Computed values

Q: What does r2SCAN+U give for orthorhombic BaSm2CoO5 [Immm]?
A: The magnitude of the Co quadrupole coupling constant is 125 MHz and the Co NQR frequency ν_NQR (highest line) is 26.6 MHz.

Q: What does r2SCAN+rVV10 give for monoclinic C5H6OS [P2_1/c]?
A: The magnitude of the S quadrupole coupling constant is 28.4 MHz and the S NQR frequency ν_NQR (highest line) is 15.2 MHz.